[r²SCAN] Sc2Ag2Ga3 in Cmcm: distance to the convex hull = 86 meV atom⁻¹, energy of cohesion = 3.58 eV/atom, Fermi-level density of states = 0.57 per eV per atom, bare linear specific-heat coefficient γ_b = 9.45 mJ/(mol K²), ρ = 6.55 g/cm^3
[r²SCAN] NbPdAuZn in P4mm: distance to the convex hull = 67 meV atom⁻¹, energy of cohesion = 4.18 eV/atom, Fermi-level density of states = 0.48 per eV per atom, bare linear specific-heat coefficient γ_b = 4.56 mJ/(mol K²), ρ = 12.19 g/cm^3, formation enthalpy with spin-orbit coupling = -0.334 eV/atom
[r²SCAN] CaPd2SiAs in I4mm: distance to the convex hull = 74 meV atom⁻¹, energy of cohesion = 4.42 eV/atom, Fermi-level density of states = 0.43 per eV per atom, bare linear specific-heat coefficient γ_b = 5.05 mJ/(mol K²), ρ = 6.58 g/cm^3
[r2SCAN+rVV10] BiIn2S4 in P4/nnc: S_vib(50 K) = 43.4 J/(mol K), S_vib(100 K) = 98.7 J/(mol K), S_vib(200 K) = 187.6 J/(mol K), S_vib(298 K) = 249.2 J/(mol K), S_vib(600 K) = 366.1 J/(mol K), S_vib(1000 K) = 454.3 J/(mol K)